Simulation summary

Within rev-vdW-DF2, trigonal ZrRe₃S₅Te₃ in P3m1 is found to have a cell volume of 250.4 Å³ and a number of formula units Z of 1.